Crystal  Space group  Case  expt.  Theory  Remark  Result
GaTaO4  C2/m  at 600 K  -  DFT-r2SCAN  -  phonon frequency below which 50% of the heat is carried for a grain size of 100 nm 81 cm-1; phonon frequency below which 90% of the heat is carried for a grain size of 100 nm 373 cm-1
KAg$_{2}$PSe$_{4}$  #121  -  -  r²SCAN+rVV10  -  n-type DOS effective mass 0.19 mₑ; effective conduction band density of states (300 K) 2.1e+18 cm^-3; gap to the next-higher conduction band 2.04 eV; hole mass 0.45 mₑ; hole density-of-states effective mass 0.45 mₑ; valence band effective density of states N$_{v}$ at room temperature 7.5e+18 cm^-3
TiSn$_{3}$S$_{2}$Se$_{6}$  #156  Ti-site Zr, 1 in every 4 substituted  -  r²SCAN+D3(BJ)  -  cell parameter a 3.738 Å; lattice constant c 24.42 Å; mean dopant–neighbour distance over the 6 closest atoms 2.685 Å; ΔV/V (per-atom volumes) 0.835 %
Ta$_{2}$Nb$_{3}$VN$_{6}$  #187  -  -  DFT-HSE06  -  theoretical electronic band gap 0.00 eV
LaFeO$_{3}$  #167  AFM ↑↓↑↓  LaFeO3 (orthorhombic perovskite, Pnma): saturation moment per atom 0.0088 μB (single crystal, in a saturating field, weak ferromagnetic moment of canted antiferromagnet)  HSE12s  -  total magnetic moment per atom 0.00 μB/atom
SiSe$_{2}$  #122  Si-site Al  -  r²SCAN, against HSE06's band edges  -  dopant acceptor level above the VBM 0.63 eV; deepest defect energy level (above the VBM or below the CBM, whichever is closer) 0.63 eV
Cs$_{2}$Ni$_{3}$S$_{4}$  #194  free holes  -  HSE06 + spin-orbit coupling  -  S at carrier concentration 1e+18 cm⁻³ and T = 600 K 692 μV K⁻¹; S at carrier concentration 1e+19 cm⁻³ and T = 600 K 494 μV K⁻¹; S at carrier concentration 1e+20 cm⁻³ and T = 600 K 296 μV K⁻¹; S at carrier concentration 1e+21 cm⁻³ and T = 600 K 110 μV K⁻¹
ZnB₂C₈N₈  -  neutral point defect C(N) (site 2 of 2) in a sheet, 19-atom cell  -  DFT-HSE06  doubtful  conduction band minimum below the vacuum level 8.60 eV